Calculations on Ru5Ir6Co [Immm] with PBEsol+DMFT yield a largest paramagnetic-state d-shell local moment at long times of 0.491 Bohr magnetons, a maximum short-time (τ = 0) d-shell moment of 1.598 Bohr magnetons and a quasiparticle mass enhancement of 1.230.
Calculations on the HfSiO4–Mo interface with r2SCAN with HSE06 band edges (remark: a learned potential made the glass; doubtful) yield a hole injection barrier of 4.75 eV.
Calculations on orthorhombic Sr2MnTe3 [#62] with r2SCAN+rVV10 yield a C44 of 18.1 GPa, a C55 of 22.6 GPa and a C66 of 24.9 GPa.
With r2SCAN+rVV10, we obtain for CaHgUBr6 [P-31c] a net magnetic moment μ of 0.22 μB/atom.